## LaPd3Si (Imma)
r2SCAN results
mean Bader charge on lanthanum atoms: 1.70 e
mean Bader charge on palladium atoms: -0.72 e
mean Bader charge on silicon atoms: 0.45 e

## orthorhombic Ni3RhSi2 (No. 26)
r2SCAN results
mean Bader charge on nickel atoms: -0.27 e
mean Bader charge on rhodium atoms: -0.55 e
mean Bader charge on silicon atoms: 0.67 e

## tetragonal MnPt6Au (No. 123)
r2SCAN results
mean Bader charge on manganese atoms: 1.14 e
mean Bader charge on platinum atoms: -0.20 e
mean Bader charge on gold atoms: 0.04 e

## Tl2Cu2TiTe4 (C222)
r2SCAN+rVV10 results
mean Bader charge on thallium atoms: 0.52 e
mean Bader charge on copper atoms: 0.13 e
mean Bader charge on titanium atoms: 1.44 e
mean Bader charge on tellurium atoms: -0.69 e

## monoclinic C8H20I4N2O2Pb (No. 15)
r2SCAN+rVV10 results
mean Bader charge on nitrogen atoms: -1.10 e
mean Bader charge on hydrogen atoms: 0.14 e
mean Bader charge on lead atoms: 1.01 e
mean Bader charge on carbon atoms: 0.38 e
mean Bader charge on oxygen atoms: -1.12 e
mean Bader charge on iodine atoms: -0.62 e

## Mg6Pd3Ga (Cmc21)
r2SCAN results
mean Bader charge on magnesium atoms: 1.48 e
mean Bader charge on palladium atoms: -2.41 e
mean Bader charge on gallium atoms: -1.67 e

## tetragonal Hf5Co4Pt (No. 123)
r2SCAN results
mean Bader charge on hafnium atoms: 1.44 e
mean Bader charge on cobalt atoms: -1.35 e
mean Bader charge on platinum atoms: -1.81 e

## monoclinic NiCrTe4 (No. 12)
r2SCAN+rVV10 results
mean Bader charge on nickel atoms: 0.12 e
mean Bader charge on chromium atoms: 0.92 e
mean Bader charge on tellurium atoms: -0.26 e